{"compound": "GeSiO4", "space_group": "R-3m", "method": "rigid-ion Morse (force field)", "unit cell volume (hexagonal axes, 36 atoms) [Å³]": 680.5}
{"compound": "CaAl2O(BO3)2", "space_group": "R-3c", "method": "HSE", "unit cell volume (hexagonal axes, Z = 6) [Å³]": 941.8, "volume per atom [Å³]": 13.08}
{"compound": "Tl4(TeO3)3", "space_group": "R3", "method": "HSE", "unit cell volume (hexagonal axes, Z = 3) [Å³]": 1016}
{"compound": "Pa3Si", "space_group": "Pm-3m, #221", "method": "r²SCAN", "unit cell volume [Å³]": 87.60, "number of atoms in the cell": 4}
{"compound": "AuPt5", "space_group": "P4/mmm, #123", "method": "GGA-PBEsol", "unit cell volume [Å³]": 92.07, "number of formula units Z": 1, "volume per atom [Å³]": 15.35}
{"compound": "Ta4CrFe3", "space_group": "P4/mmm", "method": "MACE-MPA-0 (machine-learned potential)", "unit cell volume (8 atoms) [Å³]": 115.3}
{"compound": "MnPdTe", "space_group": "R3m", "method": "SevenNet-0 (machine-learned potential)", "unit cell volume (hexagonal axes) [Å³]": 188.7, "number of atoms in the cell": 9, "volume per atom [Å³]": 20.97}
{"compound": "InLiTe2", "space_group": "P3m1, #156", "method": "DFT-LDA", "unit cell volume (Z = 1) [Å³]": 122.6}
{"compound": "ScCd2VO6", "space_group": "P4/mmm", "method": "PET-OMat-S (machine-learned potential)", "unit cell volume (Z = 1) [Å³]": 122.9}
{"compound": "Li5CuS3", "space_group": "Imm2", "method": "HSE", "unit cell volume (Z = 2) [Å³]": 268.6}
{"compound": "Fe2BaSb4O14", "space_group": "C2/c, #15", "method": "MACE-MPA-0 (machine-learned potential)", "unit cell volume [Å³]": 1289, "number of formula units Z": 4}
{"compound": "WMoSi4", "space_group": "P4/mmm", "method": "SCAN+rVV10", "unit cell volume [Å³]": 79.61, "number of formula units Z": 1, "volume per atom [Å³]": 13.27}